DFT results

CdZn₆O₇ [R3m]
functional: PBEsol
cell volume (hexagonal axes): 516.6 Å³
number of formula units Z: 3

hcp Pd
functional: GFN1-xTB (tight binding)
unit cell volume: 31.75 Å³
number of atoms in the cell: 2
volume per atom: 15.87 Å³

Ba₂Bi₂Nb₃O₁₂ [I4/mmm]
functional: r2SCAN
unit-cell volume (Z = 2): 530.9 Å³
volume per atom: 13.97 Å³

Ga2Al2AsSb3 [P3m1]
functional: vdW-DF3-opt2
unit cell volume: 223.1 Å³
number of atoms in the cell: 8

C₂₆H₈Br₂F₁₄N₂O₄ [P1̄]
functional: rVV10
unit-cell volume (56 atoms): 630.7 Å³

Eu₂RhSbO₇ [Imma]
functional: r2SCAN
unit cell volume (44 atoms): 558.8 Å³
volume per atom: 12.70 Å³

PbHgSn2SeS3 [Cm]
functional: PBEsol
volume of the unit cell: 388.1 Å³
number of formula units Z: 2
volume per atom: 24.26 Å³

NiPt [R3̄m]
functional: r2SCAN
volume of the unit cell (hexagonal axes): 80.34 Å³
number of atoms in the cell: 6

SrAu3Ga [I4mm]
functional: PBEsol
unit cell volume (10 atoms): 215.6 Å³

ordered Sr₀.₅Ca₀.₅TiO₃ [Imm2]
functional: LDA
conventional cell volume (20 atoms): 221.4 Å³
volume per atom: 11.07 Å³

In₅Ga₂N₇ [R3m]
functional: SG4
unit-cell volume (hexagonal axes): 599.9 Å³
number of formula units Z: 3

PdCu₂Si [P4/mmm]
functional: PBEsol
unit cell volume: 49.58 Å³
number of atoms in the cell: 4

MgZnSiO₄ [Cm]
functional: WC
volume of the conventional unit cell: 311.3 Å³
number of atoms in the cell: 28

Mg₂CoCd₃ [R3̄m]
functional: MACE-MPA-0 (machine-learned potential)
cell volume (hexagonal axes): 359.2 Å³
number of atoms in the cell: 18

Sc₂LaSi₆ [P6/mmm]
functional: PBEsol
volume of the conventional unit cell: 161.9 Å³
number of formula units Z: 1
volume per atom: 17.99 Å³

fcc NbH₂
functional: r2SCAN
conventional cell volume: 93.96 Å³
number of formula units Z: 4

CsCd₂GaSe₄ [I4̄2m]
functional: LDA
cell volume V (Z = 2): 447.0 Å³

SnZnS₂ [P6̄m2]
functional: r2SCAN+rVV10+SOC
unit-cell volume (8 atoms): 217.8 Å³

V₄N₅ [I4/m]
functional: r2SCAN
cell volume V (Z = 2): 162.0 Å³
volume per atom: 9.000 Å³

K2HfSe3 [C2/m]
functional: r2SCAN+rVV10
cell volume (Z = 4): 667.2 Å³
volume per atom: 27.80 Å³

WC₂ [R3̄m]
functional: r2SCAN+SOC
unit cell volume (hexagonal axes, 18 atoms): 164.9 Å³

Ti₂N₂O [Cmc2₁]
functional: PBEsol
cell volume V (Z = 4): 325.4 Å³
volume per atom: 16.27 Å³

Fe3Co2 [I4/mmm]
functional: PET-OMat-S (machine-learned potential)
unit-cell volume (Z = 2): 115.1 Å³
volume per atom: 11.51 Å³

Mo₃ReC₂ [P6̄m2]
functional: r2SCAN
unit cell volume (Z = 1): 72.18 Å³
volume per atom: 12.03 Å³

brownmillerite Ba₂In₂O₅
functional: PET-MAD-S 1.6 (machine-learned potential)
volume of the conventional unit cell: 613.5 Å³
number of atoms in the cell: 36

Ti₂Ga [P6₃/mmc]
functional: BLYP
volume of the conventional unit cell: 100.5 Å³
number of atoms in the cell: 6

Bi₅As₁₁O₂₃ [P1]
functional: r2SCAN+rVV10
unit-cell volume (39 atoms): 606.1 Å³

Cs₅Cu₃I₂Cl₆ [Cmcm]
functional: r2SCAN+rVV10
volume of the unit cell: 2077 Å³
number of atoms in the cell: 64
volume per atom: 32.45 Å³

GaBPSb [I2₁2₁2₁]
functional: HSE06
volume of the conventional unit cell: 301.2 Å³
number of formula units Z: 4
volume per atom: 18.83 Å³

YPd [Pnma]
functional: r2SCAN
unit-cell volume (8 atoms): 178.2 Å³

Ca2As [I4/mmm]
functional: r2SCAN+rVV10
cell volume (12 atoms): 323.2 Å³
volume per atom: 26.93 Å³

HfNb₂VC₄ [I4/mmm]
functional: PBEsol
cell volume V: 172.8 Å³
number of formula units Z: 2
volume per atom: 10.80 Å³